{"compound": "(SF3)(BF4)", "space_group": "#81", "system": "(1 1 1) face", "method": "r2SCAN+rVV10", "surface energy σ [J/m^2]": 0.11}
{"compound": "La2Rh2Au (1 1 0) surface", "space_group": "#65", "system": "7.6 Å thin film", "method": "DFT-PBEsol", "surface energy σ [J/m^2]": 1.25}
{"compound": "ordered HgSe0.5S0.5 (11-20) surface", "space_group": "#156", "system": "Hg2SeS-terminated, with Hg2SeS beneath", "method": "r2SCAN+rVV10", "surface energy σ [J/m^2]": 0.25}
{"compound": "Pb2Ni2O7 (1 0 0) surface", "space_group": "#227", "method": "DFT-r2SCAN", "surface energy σ [J/m^2]": 0.94}